Computed values

Ca<sub>4</sub>TeSIBr (No. 10) / PET-OMat-S (machine-learned potential) / unit cell volume 237.9 Å³ / number of formula units Z 1 / volume per atom 29.74 Å³
WTi<sub>2</sub> (No. 164) / PBEsol / unit cell volume 47.58 Å³ / number of formula units Z 1
Li2SrV2O7 (Cmcm) / PBE+U / cell volume 513.1 Å³ / number of atoms in the cell 48
In<sub>2</sub>Mg<sub>6</sub>N (No. 225) / PET-MAD-S 1.6 (machine-learned potential) / conventional cell volume 683.4 Å³ / number of atoms in the cell 36